1. Y2Ni3Si5 [Ibam]: r²SCAN, harmonic phonon cutoff frequency from r2SCAN 415 cm-1, lowest r2SCAN phonon frequency at zone-boundary points q = G/2 (negative if imaginary) 75 cm-1, first phonon band gap edge ratio from r2SCAN (upper/lower, 1 when there is no gap) 1.03, r2SCAN harmonic volumetric specific heat at 298 K 2.448 MJ/(m³·K)